Simulation summary

crystal, symmetry, theory, result
K3RbAl4As4O2, #1, DFT (PBEsol), conventional cell volume 316.4 Å³; number of formula units Z 1
zinc-blende gallium bismuthide, -, DFT (PBE), cell volume V (8 atoms) 267.3 Å³
La4Cu2AuGe, #25, MACE-MPA-0 (machine-learned potential), unit-cell volume 213.3 Å³; number of atoms in the cell 8
cesium hexafluorohafnate, #225, r2SCAN meta-GGA, conventional cell volume (Z = 4) 785.2 Å³